formula & symmetry & case & theory & result \\
\hline
MgNi$_2$In$_4$(10$\bar{1}$1) surface & R$\bar{3}$m & t$_{film}$ = 11.1 Å & PBEsol+DMFT & electronic specific heat coefficient 10.843 mJ/(mol K²) \\
WMo3Te2Se2S4 & P3m1 & - & r2SCAN+rVV10 & C$_v$(50 K) 54 J/(mol K); C$_v$(100 K) 140 J/(mol K); C$_v$(200 K) 234 J/(mol K); C$_v$(298 K) 266 J/(mol K); C$_v$(600 K) 290 J/(mol K); C$_v$(1000 K) 296 J/(mol K) \\
Ca2NiPtO6 & C2/m & - & r2SCAN+U & energy above the ground-state hull 91 meV/atom; D(E$_F$) 0.44 per eV per atom; unenhanced Sommerfeld coefficient γ 10.4 mJ/(mol K²); density ρ 6.24 g/cm^3; DFT+SOC formation energy -1.817 eV atom⁻¹ \\
A15 Nb$_3$In & - & (110) plane strained biaxially by +0.5% & PBEsol+DMFT & electronic specific heat coefficient 21.252 mJ/(mol K²) \\